Calculations on NbMo3S4Se4 (P-6m2, hexagonal) with rev-vdW-DF2 yield a mean density of states in a window of roughly ±0.4 eV centred on EF of 0.241 states/eV per atom. Calculations on the neutral point defect Va(La) in La2PdZn4Ga3 (P-4m2, tetragonal) (supercell size: 30 atoms) with DFT-PBEsol yield a mean density of states in a window of roughly ±0.4 eV centred on EF of 0.460 states/eV per atom. With hybrid DFT (HSE06), we obtain for MnAl6 (Cmcm, orthorhombic) (-2.4% axial strain in the [010] direction) a mean density of states in a window of roughly ±0.4 eV centred on EF of 0.206 states/eV per atom, an energy relative to the unstrained structure of 5.348 meV atom⁻¹ and a uniaxial stress (tension positive) of -4.835 GPa. Calculations on TaTiNbW4Cr (Cm, monoclinic) with DFT (r2SCAN) yield a mean density of states in a window of roughly ±0.4 eV centred on EF of 0.840 states/eV per atom and a mixing enthalpy with respect to R-3m TaNb2W4Cr and R-3m TaTi2W4Cr of -2.060 meV atom⁻¹. With r2SCAN+SOC, we obtain for Ba5ZnCd5 (Amm2) (+2% biaxial strain in the (001) plane, other dimensions held) a mean density of states in a window of roughly ±0.4 eV centred on EF of 0.881 states/eV per atom. With BEEF-vdW, we obtain for HfPd (Cmcm, orthorhombic) a mean density of states in a window of roughly ±0.4 eV centred on EF of 0.762 states/eV per atom. Calculations on the point defect Ru(Co) in VIrCo (P63/mmc, hexagonal) (1 of 12 replaced) with hybrid DFT (HSE06) yield a mean density of states in a window of roughly ±0.4 eV centred on EF of 0.486 states/eV per atom. Calculations on LaAg6Al2 (P4/mmm) with DFT-PBEsol yield a mean density of states in a window of roughly ±0.4 eV centred on EF of 0.440 states/eV per atom.